First-principles data

Within HSE, a monoclinic Sr2RhF8(2 0 -1) slab (space group C2/m) (outermost layer F, subsurface F and Sr, from the bulk band edges) is found to have a valence band maximum below the vacuum level of 9.64 eV.
Within r²SCAN, an orthorhombic P2O5(0 1 0) slab (space group Fdd2) (outermost layer O, subsurface P, from the bulk band edges) is found to have a valence band maximum below the vacuum level of 11.84 eV.
The (100) surface of Sr3GaP3 (space group Cmce) (ending in 2 Sr over 2 P, from the bulk band edges) was studied in r2SCAN+rVV10, where its valence band maximum below the vacuum level equals 3.47 eV.
Within HSE, a monoclinic LiSr2Al(CN2)4(1 1 -1) slab (space group C2/c) (outermost layer 2 Sr, subsurface N, from the bulk band edges) is found to have a valence band maximum below the vacuum level of 5.61 eV.
a tetragonal Cu4CdZnSn2S8(1 0 2) slab (space group P-42m) (outermost layer S, subsurface Cu2ZnSnS2, from the bulk band edges) was studied in HSE, where its valence band maximum below the vacuum level equals 5.90 eV.
a B3 MgTe(2 1 0) slab (outermost layer a half-occupied layer of Mg, subsurface Te, from the bulk band edges) was studied in HSE, where its valence band maximum below the vacuum level equals 7.23 eV.
Within HSE, a monoclinic ZrSeS2(1 0 1) slab (space group P21/m) (outermost layer S, subsurface ZrS, Se and S, from the bulk band edges) is found to have a valence band maximum below the vacuum level of 5.53 eV.
Within HSE, a cubic CsGeBr3(1 1 1) slab (space group Pm-3m) (outermost layer a half-occupied layer of Ge, subsurface CsBr3, from the bulk band edges) is found to have a valence band maximum below the vacuum level of 4.16 eV.
Within HSE, the (1 1 0) surface of Ge-fresnoite (Ba2TiGe2O8) (space group P4bm) (outermost layer a half-occupied layer of O, subsurface Ti2O2, from the bulk band edges) is found to have a valence band maximum below the vacuum level of 8.62 eV.
a rhombohedral Bi2Sn3Te6(0001) slab (space group R-3m) (outermost layer Te, subsurface Bi, from the bulk band edges) was studied in HSE, where its valence band maximum below the vacuum level equals 4.73 eV.
Within HSE, a rhombohedral Zn2Sc2O5(11-20) slab (space group R3m) (outermost layer Zn2Sc2O5, subsurface Zn2Sc2O5, from the bulk band edges) is found to have a valence band maximum below the vacuum level of 6.11 eV.
Within HSE, a rhombohedral Bi6GeTe10(0001) slab (space group R-3m) (outermost layer Te, subsurface Bi, Te, Bi, Te, Te, Bi, Te and Ge, from the bulk band edges) is found to have a valence band maximum below the vacuum level of 5.24 eV.
Within HSE, the (100) surface of β-B2O3 (space group Cmc21) (ending in O over B, from the bulk band edges) is found to have a valence band maximum below the vacuum level of 10.29 eV.
Within HSE, a monoclinic NiMnSc2O6(0 0 1) slab (space group P21/c) (outermost layer a half-occupied layer of Sc2O2, subsurface O, from the bulk band edges) is found to have a valence band maximum below the vacuum level of 5.44 eV.
Within r²SCAN, the (103) surface of SrBi2Ta2O9 (space group I4/mmm) (ending in half a plane of SrO2 over TaO3, from the bulk band edges) is found to have a valence band maximum below the vacuum level of 5.76 eV.
The (1 1 -1) surface of stranskiite (CuZn2(AsO4)2) (outermost layer O, subsurface O and ZnO, from the bulk band edges) was studied in HSE, where its valence band maximum below the vacuum level equals 9.65 eV.
Within r2SCAN+D4, a monoclinic Bi2SeS2(1 0 0) slab (space group C2/m) is found to have a valence band maximum below the vacuum level of 5.88 eV.
Within vdW-DF3-opt2, a monoclinic ordered GeSe0.5Te0.5(0 1 0) slab (space group Cm) (6.1 Å film) is found to have a valence band maximum below the vacuum level of 5.26 eV.
The (110) surface of BaCrF5 (space group P212121) (ending in half a plane of F over half a plane of F and F, from the bulk band edges) was studied in r2SCAN+U, where its valence band maximum below the vacuum level equals 7.29 eV.
The (110) surface of Al2SiTe (space group I-42d) was studied in r2SCAN+rVV10, where its valence band maximum below the vacuum level equals 5.15 eV.
a monoclinic CrSb(PO4)2(1 0 -1) slab (space group P21/m) (outermost layer O, subsurface 2 O, from the bulk band edges) was studied in r2SCAN+U, where its valence band maximum below the vacuum level equals 7.42 eV.
a hexagonal La2O3(0001) slab (outermost layer O, subsurface La, from the bulk band edges) was studied in r²SCAN, where its valence band maximum below the vacuum level equals 5.64 eV.
an elpasolite Cs2LiYCl6(1 1 1) slab was studied in r2SCAN+rVV10, where its valence band maximum below the vacuum level equals 6.63 eV.
Within r2SCAN+D3(BJ), a 2D form of monoclinic ordered PtS0.75Se1.25 (space group Pm) (2 layers) (remark: doubtful) is found to have a valence band maximum below the vacuum level of 5.35 eV.